Computed values

[PET-MAD-S 1.6 (machine-learned potential)] orthorhombic AgCNS: cell volume V = 324.1 Å³, number of formula units Z = 4
[DFT-r2SCAN] Cr₆GaGe (Pm3̄, no. 200): volume of the conventional unit cell = 104.8 Å³, number of formula units Z = 1
[DFT-PBEsol] TaW2MoP4 (Cm): conventional cell volume = 232.4 Å³, number of formula units Z = 2
[MACE-MPA-0 (machine-learned potential)] MgCuZn₂ (Cmmm, no. 65): unit-cell volume (8 atoms) = 119.8 Å³
[r²SCAN+U+rVV10] (NH4)2V(NH3)Cl5 (Pnma): volume of the conventional unit cell = 948.0 Å³, number of formula units Z = 4
[DFT-PBEsol] HfWTi2O8 (Cmm2): unit cell volume = 267.2 Å³, number of atoms in the cell = 24
[DFT-PBE] K₂WBr₃I₃ (R3m, no. 160): volume of the conventional unit cell (hexagonal axes, Z = 3) = 1028 Å³
[rev-vdW-DF2] Sn6S5Se (Amm2): unit-cell volume (Z = 2) = 590.2 Å³
[DFT-r2SCAN] K3IO (Pm-3m): volume of the conventional unit cell = 149.0 Å³, number of atoms in the cell = 5
[MACE-MPA-0 (machine-learned potential)] V2O5 (I4/mmm): unit-cell volume = 224.7 Å³, number of formula units Z = 2
[DFT-r2SCAN] ZrTi₂Sb₃ (P6₃/mmc, no. 194): volume of the unit cell (Z = 2) = 278.0 Å³
[DFT-PBEsol] HfZrIr₄Zn₂ (I4̄m2, no. 119): conventional cell volume = 488.7 Å³, number of formula units Z = 4
[PET-OMAD-S (machine-learned potential)] PbTiO3 (Amm2): volume of the unit cell = 123.6 Å³, number of atoms in the cell = 10, volume per atom = 12.36 Å³
[DFT-r2SCAN] MgCdGe₂O₆ (C2/c, no. 15): unit cell volume = 480.0 Å³, number of formula units Z = 4
[DFT-PBE] Fe₃Al₃S₄O₄ (R3m, no. 160): cell volume V (hexagonal axes, Z = 3) = 563.6 Å³
[r²SCAN+SOC] WMo₂ (P1̄, no. 2): cell volume (6 atoms) = 94.43 Å³, volume per atom = 15.74 Å³
[DFT (LDA)] CuAu-I-type GaAs₀.₅Sb₀.₅: unit cell volume (4 atoms) = 99.87 Å³, volume per atom = 24.97 Å³
[r²SCAN+U] NaLiPu2Br8 (P2/m): unit cell volume = 396.2 Å³, number of atoms in the cell = 12
[GFN1-xTB (tight binding)] GeSi₃ (P3m1, no. 156): volume of the conventional unit cell = 90.24 Å³, number of formula units Z = 1
[SevenNet-l3i5 (machine-learned potential)] TaRuCo₂ (P4/mmm, no. 123): conventional cell volume (4 atoms) = 52.84 Å³
[HSEsol] Li₂AuSb (C2/c, no. 15): conventional cell volume = 282.4 Å³, number of atoms in the cell = 16, volume per atom = 17.65 Å³
[DFT-PBEsol] Ta₃Au (P4/mmm, no. 123): volume of the conventional unit cell (4 atoms) = 69.70 Å³
[r²SCAN+D3(BJ)-ATM+SOC] Sc₂S₃ (C2/m, no. 12): cell volume (20 atoms) = 418.6 Å³
[DFT-r2SCAN] Ba₃Sb₂P (P6̄2m, no. 189): cell volume (Z = 2) = 478.9 Å³
[r²SCAN+D4] TiOCl (Pmmn, no. 59): unit cell volume = 102.7 Å³, number of formula units Z = 2
[MACE-MPA-0 (machine-learned potential)] EuAgTeF (P4/nmm, no. 129): volume of the conventional unit cell (Z = 2) = 181.3 Å³, volume per atom = 22.67 Å³
[DFT-PBE] YLuV₂O₈ (I4̄, no. 82): cell volume = 282.6 Å³, number of atoms in the cell = 24
[r²SCAN+rVV10] ordered MnSe₀.₇₅S₀.₂₅ (R3̄m, no. 166): volume of the conventional unit cell (hexagonal axes, 24 atoms) = 454.8 Å³
[DFT-PBE] purple plague (AuAl₂) (Fm3̄m, no. 225): volume of the unit cell = 223.4 Å³, number of atoms in the cell = 12, volume per atom = 18.62 Å³
[DFT-PBEsol] ZrSi5C6 (P3m1): volume of the unit cell = 134.6 Å³, number of formula units Z = 1
[DFT-r2SCAN] In₄AlN₅ (Cm, no. 8): volume of the conventional unit cell = 288.7 Å³, number of formula units Z = 2
[DFT-r2SCAN] ZrV5P3 (P21/m): volume of the conventional unit cell = 244.6 Å³, number of formula units Z = 2, volume per atom = 13.59 Å³